First-principles data

Formula	Space group	System	Theory	Remark	Result
Ba2TiSe3S	Immm	-	r2SCAN with spin–orbit coupling	The undoped crystal's own electrons and holes change the coefficient by 10 μV/K or more up to 10²⁰ per cm³ at 300 K, up to 10²⁰ at 600 K and up to 10²¹ at 900 K, and the second set's often at heavier doping and lower temperature too. Those values, of which some even have their sign reversed, hang on the gap, and on giving electrons and holes the same relaxation time. r2SCAN usually makes a gap too narrow. HSE06 gives these bands a gap of 0.36 eV	undoped carriers of each sign (300 K) 1.5e+19 per cm³; undoped carriers of each sign (600 K) 4.7e+19 per cm³; undoped carriers of each sign (900 K) 9.4e+19 per cm³
HfPtS4	#164	-1% biaxial strain in the (0001) plane	optB88-vdW	without LO-TO splitting	highest zone-center phonon frequency 337 cm⁻¹
79SiO2-21CaO glass (mol%)	-	-	r2SCAN+rVV10	a learned potential made the glass	density 2.43 g/cm³
Na4SnSe4	P-421c	(001) surface, 3.6 Å film	WC	-	surface electron affinity 3.72 eV
Ba2CuGe2Si	#69	-	r2SCAN	-	mean Bader charge (Ba) 1.24 e; mean Bader charge (Cu) -0.31 e; mean Bader charge (Ge) -0.79 e; mean Bader charge (Si) -0.59 e
Nd5AlSe4	I4/m	-	r2SCAN+rVV10	-	density 6.49 g/cm³; energy above competing phases 1 meV/atom; states at Fermi level 0.34 per eV per atom
GaBr2F	#52	-	HSE06	-	calculated least direct gap 4.38 eV; calculated band gap with spin-orbit coupling 4.31 eV
ScAgGe	Pnma	-	r2SCAN	-	states at the Fermi level 0.11 per eV per atom
NaLiTa2S4	P-3m1	-	PBEsol	-	hole mass (harmonic mean over directions) 0.607 m_e; shear modulus (Hill average) 60.08 GPa; Young's modulus (Hill average) 147.5 GPa; elastic constant C11 199.8 GPa; elastic constant C12 52.82 GPa
YCuS2	#10	-	r2SCAN	-	mean phonon frequency (Y) 150 cm-1; mean phonon frequency (Cu) 108 cm-1; mean phonon frequency (S) 248 cm-1
Pt6AlSn	#123	-	r2SCAN	-	states at the Fermi level per eV per atom of its element (Pt 5d) 0.62; states at the Fermi level per eV per atom of its element (Al 3p) 0.011; states at the Fermi level per eV per atom of its element (Sn 5s) 0.002; states at the Fermi level per eV per atom of its element (Sn 5p) 0.016
Rb2K3BaBr6	C2/m	-	r2SCAN+rVV10	-	permittivity at 633 nm (ε1) 1.9; permittivity at 633 nm (ε2) 0.59
Y3NiPtAg3	#190	-	r2SCAN	-	formation energy -0.57 eV per atom
Sr2Pt3AuGa4	P-4m2	-	r2SCAN	-	bulk modulus 100 GPa
full-Heusler Co2MnSn	-	119Sn Mössbauer effect	r2SCAN	-	isomer shift against CaSnO3 or SnO2 (Sn) 1.21 mm/s; quadrupole splitting (Sn) 0.00 mm/s
CsNdS4	#125	-	HSE06	4f levels left out	calculated band gap 2.05 eV
chalcopyrite cadmium silicon arsenide	#122	Si monovacancy (V_Si)	r2SCAN with HSE06 band edges	further charges may be stable	emission width at 300 K (hole capture at charge -3) 0.19 eV
Cu2(AsO4)Cl	#11	-	r2SCAN	-	energy above hull 34 meV/atom; cohesive energy 3.90 eV/atom; density 4.46 g/cm³
Cs2MnP4O12	#14	-	r2SCAN+U	-	energy above hull 0.0 meV/atom; density 3.51 g/cm³
Na6CdCl8	#225	In replacing Cd (In_Cd)	r2SCAN with HSE06 band edges	further charges may be stable	emission width at 300 K (hole capture at charge -1) 0.64 eV
RhSi on Ga2AsP(110)	-	-	r2SCAN with HSE06 band edges	this method failed a lab check: a barrier's change between two contacts on one III–V crystal; this method failed a lab check: a barrier's change between two nitrides or other such compounds on Si or Ge	electron barrier 1.12 eV; hole barrier 0.68 eV
Mg2BN2Br	#15	p-type conduction	HSE06 with spin–orbit coupling	-	highest power factor over relaxation time (300 K) 15 ×10¹⁰ W/(m K² s); highest power factor over relaxation time (600 K) 27 ×10¹⁰ W/(m K² s); highest power factor over relaxation time (900 K) 33 ×10¹⁰ W/(m K² s)
HgGa4As4Se	#160	n-type carriers	HSE06 with spin–orbit coupling	-	highest power factor over relaxation time (300 K) 0.94 ×10¹⁰ W/(m K² s); highest power factor over relaxation time (900 K) 11 ×10¹⁰ W/(m K² s)
(110) CrAl3 surface	#139	-	r2SCAN	-	surface energy 1.64 J/m²